MnScAlS2Se2 [P1] by BEEF-vdW → cell volume 184.7 Å³, number of atoms in the cell 7, volume per atom 26.38 Å³
Na2In2Mo9Se11 [C2/c] by HSE → cell volume 2179 Å³, number of formula units Z 4